Computed values

Within DFT (r2SCAN), SrPdGe2Si [I4mm] is found to have a DOS at the Fermi level of 0.34 per eV per atom. Within DFT (r2SCAN), GaNb4C3 [P63/mmc] is found to have a DOS at the Fermi level of 0.28 per eV per atom. Ir5Mo [Cmmm] was studied in DFT (r2SCAN), where its DOS at the Fermi level equals 0.66 per eV per atom. Within DFT (r2SCAN), ZnNiY [Pnma] is found to have a DOS at the Fermi level of 0.54 per eV per atom. Within DFT (r2SCAN), PdNi3Y2Si4 [P-4m2] is found to have a DOS at the Fermi level of 0.46 per eV per atom. Sc5Si2Sb2 [Cmce] was studied in DFT (r2SCAN), where its DOS at the Fermi level equals 0.72 per eV per atom. PtFeSe4 [C2/m] was studied in r2SCAN+rVV10, where its DOS at the Fermi level equals 0.34 per eV per atom. Fe4Zn [I4/m] was studied in DFT (r2SCAN), where its DOS at the Fermi level equals 0.57 per eV per atom. Within DFT (r2SCAN), Al2PtHf [Cmcm] is found to have a DOS at the Fermi level of 0.31 per eV per atom. La6SbS4 [Cmcm] was studied in r2SCAN+rVV10, where its DOS at the Fermi level equals 0.68 per eV per atom. Mn3Tl2O8 [C2/m] was studied in r2SCAN+U, where its DOS at the Fermi level equals 0.096 per eV per atom. Within DFT (r2SCAN), MnTi2 [Cmcm] is found to have a DOS at the Fermi level of 0.77 per eV per atom. Within DFT (r2SCAN), Al3Ga3Ag [P-1] is found to have a DOS at the Fermi level of 0.34 per eV per atom. Pt2MgSc2 [Immm] was studied in DFT (r2SCAN), where its DOS at the Fermi level equals 0.78 per eV per atom. Within DFT (r2SCAN), Al2NiSc3 [P4/mmm] is found to have a DOS at the Fermi level of 0.43 per eV per atom. Ni6BaAs2 [P4/mmm] was studied in DFT (r2SCAN), where its DOS at the Fermi level equals 0.81 per eV per atom.